DFT (r2SCAN) run on Sr2Pt2Al3 (space group #12) finished: mean distance from Sr to its 15 nearest neighbours = 3.497 Å
r2SCAN+rVV10 run on K4Re2OCl10 (space group #139) finished: mean on site force constant (K) = 25 N/m, mean on site force constant (Re) = 396 N/m, mean on site force constant (O) = 314 N/m, mean on site force constant (Cl) = 86 N/m
DFT (r2SCAN) run on BaGa4O7 (space group P63/m) finished: highest polar longitudinal frequency = 818 cm-1
DFT (r2SCAN) run on (111) ScZr3N surface (space group #221), terminated by half a plane of N, with ScZr3 beneath finished: tensile surface stress averaged over directions = -1.4 N/m
hybrid DFT (HSE06) run on antifluorite Rb2O, pressure: 2 GPa finished: computed band gap = 2.9 eV
r2SCAN+rVV10 run on P4/mmm MnPt(001) on Fm-3m CaSe(100) finished: shortest distance across = 2.83 Å, interface dipole = 1.75 eV
DFT (LDA) run on SrNi2Zn3 (space group P6/mmm) finished: density of states within about 0.4 eV of the Fermi level = 0.508 states/eV per atom
r2SCAN+rVV10 run on BaMnSn2Se4 (space group #63) (remark: has imaginary modes) finished: most imaginary phonon frequency = -33 cm-1, highest phonon frequency = 242 cm-1, highest longitudinal phonon frequency at gamma = 242 cm-1
vdW-DF2 run on LiFeBr2I2 (space group C2) finished: largest spin moment on one atom = 3.533 μB
DFT (r2SCAN) run on V8Ga2C3N3 (space group #164) finished: field gradient Vzz (Ga) = -13.7 ×10²¹ V/m², field gradient's asymmetry (Ga) = 0.05, quadrupole coupling size (Ga) = 56.8 MHz, highest NQR line (Ga) = 28.4 MHz
SevenNet-l3i5 (machine-learned potential) run on Ti4PtGa (space group #97), (110) in-plane biaxial strain of +1.6% finished: energy relative to the unstrained cell = -0.538 meV/atom, mean in-plane stress, positive in tension = -0.088 GPa
DFT (r2SCAN) run on Pd3Ag2As2 (space group C2/m) finished: plasma frequency = 4.21 eV, rms Fermi velocity = 6.09 ×10⁵ m/s, resistivity times mean free path = 18.1 ×10⁻¹⁶ Ω m², lowest plasma frequency = 3.26 eV, highest plasma frequency = 4.88 eV, resistivity times mean free path along best axis = 14.4 ×10⁻¹⁶ Ω m²
r2SCAN, harmonic run on Ag2ZrTeO6 (space group R-3), element: Zr finished: lowest optical phonon at Γ (negative if imaginary) by r2SCAN = 74 cm⁻¹, highest phonon at Γ without the LO shift by r2SCAN = 820 cm⁻¹, lowest phonon among the waves that double the cell (negative if imaginary) by r2SCAN = 66 cm⁻¹, most imaginary phonon (negative, or 0 if there is none) by r2SCAN = 0 cm⁻¹, top of the phonon spectrum by r2SCAN = 820 cm⁻¹, mean phonon frequency by r2SCAN = 313 cm⁻¹
DFT (r2SCAN) run on In2Al2P3As (space group #115), [110] axis strained uniaxially by -1.5% finished: energy relative to the unstrained cell = 1.200 meV/atom, uniaxial stress, positive in tension = -1.066 GPa
DFT (r2SCAN) run on BaZn(SeO3)2 (space group P21/c) finished: highest phonon frequency = 864 cm-1, highest longitudinal phonon frequency at gamma = 864 cm-1, mean phonon frequency = 326 cm-1, Debye temperature of the mean phonon frequency = 625 K, widest phonon gap = 156 cm-1, zero point energy = 60.6 meV/atom
DFT (r2SCAN) run on La2Mg3Co2Al (space group #8) finished: states at the Fermi level per eV per atom of its element (La 5d) = 0.70, states at the Fermi level per eV per atom of its element (La 4f) = 0.099, states at the Fermi level per eV per atom of its element (Co 3d) = 0.76, states at the Fermi level per eV per atom of its element (Al 3p) = 0.58
DFT (r2SCAN) run on BaYF6 (space group #2) finished: electrons per atom (filled shells, Ba 5p) = 5.9, band centre from the valence band top (filled shells, Ba 5p) = -8.77 eV, electrons per atom (filled shells, Y 4d) = 0.9, band centre from the valence band top (filled shells, Y 4d) = -2.31 eV, electrons per atom (filled shells, F 2p) = 5.6, band centre from the valence band top (filled shells, F 2p) = -1.76 eV
HSE06+SOC run on NaAlF4 (space group #63), holes finished: highest power factor over relaxation time (300 K) = 20 ×10¹⁰ W/(m K² s), highest power factor over relaxation time (600 K) = 33 ×10¹⁰ W/(m K² s), highest power factor over relaxation time (900 K) = 41 ×10¹⁰ W/(m K² s)
HISS run on Ba6Au3Sb2As (space group C2/c) (remark: doubtful: it includes the strain energy of another functional's geometry) finished: energy relative to the Immm order = 0.074 meV/atom
rVV10 run on ScSbSeTe2 (space group #160) finished: formation energy = -0.8 eV/atom
SevenNet-l3i5 (machine-learned potential) run on ordered Mg3Si0.5Ge1.5 (space group #8) finished: bulk modulus = 53 GPa
DFT (r2SCAN) run on CaCoIn6 (space group P4/mmm) finished: plasma frequency = 3.74 eV, rms Fermi velocity = 5.31 ×10⁵ m/s, resistivity times mean free path = 20.5 ×10⁻¹⁶ Ω m², lowest plasma frequency = 3.70 eV, highest plasma frequency = 3.80 eV, resistivity times mean free path along best axis = 20.0 ×10⁻¹⁶ Ω m²
DFT (r2SCAN) run on La4Ce3YN8 (space group #166) finished: volume = 17 Å³/atom
hybrid DFT (HSE06) run on GaAl3P2As2 (space group Cmm2), neutral P vacancy, 32-atom cell finished: computed widest gap near the Fermi level = 0.906 eV, computed gap between filled and empty levels = 0.092 eV, net spin moment of the cell = 1 μB, largest spin moment on one atom = 0.171 μB
G0W0 from r2SCAN (with r2SCAN's spin-orbit coupling added) run on ordered Cd0.25Zn0.75Te (space group #115) finished: computed least direct gap by G0W0 with spin-orbit coupling = 2.00 eV, computed excess of the least direct gap over the band gap by G0W0 with spin-orbit coupling = 0.00 eV
HSE06+D3(BJ) run on TlInH2S2 (space group #2) finished: volume = 22 Å³/atom
DFT (r2SCAN) run on PuPd5Al2 (space group I4/mmm) finished: sizes of spin moments (with spin-orbit coupling, Pu) = 4.51 μB
DFT (r2SCAN) run on SrYO(BO3) (space group Pnma) finished: electronic permittivity = 3.13, ionic permittivity = 7.52, refractive index = 1.77, birefringence = 0.043, reflectance below the gap = 0.077, electronic polarisability = 9.50 Å³ per formula unit
DFT (r2SCAN) run on In2BN3 (space group #156) finished: electron effective mass = 0.10 m_e
r2SCAN+rVV10 run on KHgSbSe3 (space group P21/m) finished: energy above hull = 38 meV/atom, cohesive energy = 2.68 eV/atom, density = 5.53 g/cm³, formation energy with spin-orbit coupling = -0.590 eV/atom
DFT (r2SCAN) run on Zr3Ru2Au (space group #123) finished: interband ε2 (0.5 eV) = 45, interband ε2 (0.75 eV) = 42, interband ε2 (1 eV) = 45, interband ε2 (1.25 eV) = 34, interband ε2 (1.5 eV) = 27, interband ε2 (2 eV) = 20
DFT (r2SCAN) run on PbB2S4 (space group #14) finished: volume = 19 Å³/atom